Simulation summary

Task: estimate the DFT (r2SCAN) result for Rb3K3OTe2 in Fmm2.
Answer: cell volume V (Z = 4) 1292 Å³

Q: What does r²SCAN+rVV10 give for Bi2Sb3P3 in P4/mmm?
A: The unit cell volume is 202.5 Å³ and the number of formula units Z is 1.

Q: What does hybrid DFT (HSE06) give for intermetallic Ta2CrMn in P4/mmm?
A: The volume of the unit cell (Z = 1) is 57.26 Å³ and the volume per atom is 14.32 Å³.

Q: What does hybrid DFT (HSE06) give for scheelite-type LuVO4?
A: The volume of the unit cell (24 atoms) is 273.0 Å³.

Task: estimate the DFT (PBEsol) result for intermetallic TiNi in Cmcm.
Answer: cell volume 210.3 Å³ and number of formula units Z 8

Q: What does WC give for GaScO3 in P3m1?
A: The unit cell volume (Z = 1) is 54.19 Å³ and the volume per atom is 10.84 Å³.

Task: estimate the SevenNet-0 (machine-learned potential) result for ordered In0.5Ga1.5O3 in Cm.
Answer: unit cell volume (20 atoms) 237.9 Å³

Task: estimate the DFT (LDA) result for Pt in Cmcm.
Answer: unit cell volume 59.22 Å³ and number of atoms in the cell 4

Q: What does DFT (r2SCAN) give for RbMoO(PO4)Cl in P4/nmm?
A: The unit cell volume is 316.8 Å³ and the number of atoms in the cell is 18.

Q: What does DFT (r2SCAN) give for intermetallic TiTaCo3Al3 in R-3m?
A: The volume of the conventional unit cell (hexagonal axes) is 318.9 Å³ and the number of atoms in the cell is 24.

Q: What does DFT (r2SCAN) give for ZnSc5GaAl4O16 in C2/m?
A: The cell volume is 1138 Å³ and the number of atoms in the cell is 108.

Task: estimate the DFT (PBEsol) result for Na2WO4 (sodium tungsten oxide) in Fd-3m.
Answer: unit cell volume (56 atoms) 759.1 Å³

Q: What does DFT (r2SCAN) give for intermetallic Mn2Nb5 in R-3m?
A: The cell volume (hexagonal axes, 21 atoms) is 331.5 Å³.

Q: What does DFT (PBEsol) give for intermetallic Mg2Sc2Ag3Zn in P-4m2?
A: The volume of the unit cell is 145.0 Å³ and the number of formula units Z is 1.

Task: estimate the DFT (r2SCAN) result for Ni11OsP4 (nickel osmium phosphide) in P1.
Answer: unit cell volume 175.2 Å³ and number of atoms in the cell 16

Q: What does MEAM (force field) give for L12 FePd3?
A: The volume of the unit cell (Z = 1) is 56.92 Å³ and the volume per atom is 14.23 Å³.

Task: estimate the PET-MAD-S 1.6 (machine-learned potential) result for intermetallic NbMo in Imma.
Answer: unit-cell volume (8 atoms) 135.4 Å³

Q: What does DFT (r2SCAN) give for intermetallic CoNi2Rh3Al6 in Pm?
A: The cell volume V is 150.4 Å³ and the number of formula units Z is 1.

Q: What does DFT (PBE) give for Li3P (lithium phosphide) in Fm-3m?
A: The unit-cell volume (16 atoms) is 208.7 Å³ and the volume per atom is 13.04 Å³.

Q: What does SevenNet-l3i5 (machine-learned potential) give for MgRhP2 (magnesium rhodium phosphide) in R3m?
A: The unit cell volume (hexagonal axes, Z = 3) is 248.1 Å³.

Q: What does r²SCAN+U+rVV10 give for Mn3W2Br12 (manganese tungsten bromide) in P2/m?
A: The unit cell volume (17 atoms) is 487.9 Å³.

Q: What does r²SCAN+U give for Ni2SiO4 in Cmmm?
A: The volume of the unit cell is 136.4 Å³ and the number of formula units Z is 2.

Q: What does DFT (r2SCAN) give for La6In2NO in Fm-3m?
A: The cell volume V is 1066 Å³ and the number of atoms in the cell is 40.

Task: estimate the DFT (PBEsol) result for orthorhombic SrNbO3.
Answer: cell volume 257.9 Å³ and number of formula units Z 4

Q: What does SOGGA11-X give for InAl5As3P3 in P3m1?
A: The volume of the conventional unit cell is 271.3 Å³ and the number of atoms in the cell is 12.

Task: estimate the rVV10 result for L12 NbRu3 in Pm-3m.
Answer: volume of the conventional unit cell (4 atoms) 60.58 Å³ and volume per atom 15.14 Å³

Task: estimate the DFT (PBEsol) result for Ti2Zn2C in R-3m.
Answer: volume of the unit cell (hexagonal axes, Z = 3) 205.2 Å³ and volume per atom 13.68 Å³

Task: estimate the DFT (PBEsol) result for ordered Sn0.5Si0.5O2 in I4_1md.
Answer: unit-cell volume 240.9 Å³ and number of atoms in the cell 24

Task: estimate the r²SCAN+rVV10 result for P15S2 in P-1.
Answer: conventional cell volume 692.6 Å³ and number of atoms in the cell 34

Q: What does DFT (r2SCAN) give for TlGdP4O12 in C2/c?
A: The unit-cell volume is 976.3 Å³ and the number of formula units Z is 4.

Q: What does hybrid DFT (HSE06) give for TiV2SiC4 in Pmm2?
A: The unit cell volume (8 atoms) is 90.69 Å³.

Task: estimate the PET-MAD-S 1.6 (machine-learned potential) result for C15 ZrV2 in Fd-3m.
Answer: volume of the unit cell (24 atoms) 401.6 Å³ and volume per atom 16.73 Å³